Computed values

r²SCAN gives Ti<sub>3</sub>TaNi<sub>12</sub> (P4/mmm, #123) a real part of the relative permittivity at 633 nm of 4.5 and an Im(ε) at 633 nm of 59. r2SCAN+rVV10 predicts that CaNi (R-3m, #166) has a real part of the relative permittivity at 633 nm of -0.85 and an Im(ε) at 633 nm of 11. r²SCAN gives Sc<sub>2</sub>Ru<sub>2</sub>Si<sub>2</sub>C (C2/m, #12) a real part of the relative permittivity at 633 nm of 6.5 and an Im(ε) at 633 nm of 20. r²SCAN predicts that ScIrAs (P-62m, #189) has a real part of the relative permittivity at 633 nm of 8.3 and an Im(ε) at 633 nm of 16. r²SCAN predicts that LaPd4In2Ga (R-3m) has a real part of the relative permittivity at 633 nm of -7.9 and an Im(ε) at 633 nm of 7.8. r²SCAN predicts that YNbPt<sub>6</sub> (P4/mmm, #123) has a real part of the relative permittivity at 633 nm of 24 and an Im(ε) at 633 nm of 33. r²SCAN predicts that MnCo<sub>2</sub>CuN (P4/mmm, #123) has a real part of the relative permittivity at 633 nm of 2.3 and an Im(ε) at 633 nm of 18. r²SCAN gives MgAu<sub>8</sub>Ge<sub>2</sub> (C2/m, #12) a real part of the relative permittivity at 633 nm of -19 and an Im(ε) at 633 nm of 20. r2SCAN+rVV10 gives Ni<sub>3</sub>Bi<sub>2</sub> (P-3m1, #164) a real part of the relative permittivity at 633 nm of -3.9 and an Im(ε) at 633 nm of 16. r2SCAN+rVV10 gives PtAsS4 (C2/m) a real part of the relative permittivity at 633 nm of 11 and an Im(ε) at 633 nm of 3.4. r²SCAN gives Y3Ir3Si (C2/m) a real part of the relative permittivity at 633 nm of -1.2 and an Im(ε) at 633 nm of 24. r²SCAN predicts that BaCa<sub>2</sub>Al (P4mm, #99) has a real part of the relative permittivity at 633 nm of -8.3 and an Im(ε) at 633 nm of 7.3. r²SCAN predicts that Ba<sub>6</sub>Sn<sub>2</sub>Ge (P-62m, #189) has a real part of the relative permittivity at 633 nm of 2.8 and an Im(ε) at 633 nm of 15. r²SCAN gives Ti<sub>4</sub>NbCo<sub>5</sub> (P4/mmm, #123) a real part of the relative permittivity at 633 nm of 12 and an Im(ε) at 633 nm of 20. r²SCAN gives ScRuIrSn (F-43m, #216) a real part of the relative permittivity at 633 nm of 8.9 and an Im(ε) at 633 nm of 25. r²SCAN gives DyAgSn (P6<sub>3</sub>mc, #186) a real part of the relative permittivity at 633 nm of 13 and an Im(ε) at 633 nm of 34.